First-principles data

r2SCAN+rVV10 gives Ti6NaH2Cl14 [P-3m1, no. 164] (remark: the magnetic order is undecided) a M_tot per f.u. of 3.00 μ_B.
r²SCAN gives CaLaAgF6 [P-6] a M_tot per f.u. of 0.00 μ_B.